Within DFT-PBEsol, Hf5IrIn4 in P4/mmm is found to have a volume of the conventional unit cell of 199.8 Å³, a number of formula units Z of 1 and a volume per atom of 19.98 Å³.